crystal, symmetry, method, mass enhancement by DMFT, "electronic heat capacity coefficient γ by DMFT, per formula unit [mJ/(mol K²)]", instantaneous local moment by DMFT [μB], lasting local moment by DMFT [μB], paramagnet's gap by DMFT [eV]
TiMoN2, Pnma, "PBEsol+DMFT at 600 K, paramagnetic", 1.14, 4.1, 1.672, 0.09, 0.0